| Crystal | Symmetry | System | Theory | ΔE_mix [meV atom⁻¹] | Interaction parameter Ω [eV per shared site] | D_calc [g/cm³] | V/V_Vegard − 1 [%] |
|---|---|---|---|---|---|---|---|
| La0.75Sc0.25VO4 | I41/amd | random alloy | r²SCAN | 23.4 | 0.747 | 4.45 | 0.3 |
| MgGe0.25Ti0.75O3 | R-3 | random substitutional alloy | r²SCAN | 11.4 | 0.304 | 4.15 | 0.1 |